Calculated properties

DFT (r2SCAN) gives W2SrO7 (#1) a volume of the unit cell of 1147 Å³, a number of formula units Z of 8 and a volume per atom of 14.34 Å³.

DFT (PBEsol) gives Ag2ZnSiTe4 (#121) a volume of the unit cell of 464.9 Å³ and a number of atoms in the cell of 16.

r2SCAN+rVV10 gives SeO2 (P42/mbc) a cell volume of 347.5 Å³ and a number of atoms in the cell of 24.

r2SCAN+U gives RuCo6Li13O20 (#1) a cell volume (Z = 1) of 324.8 Å³.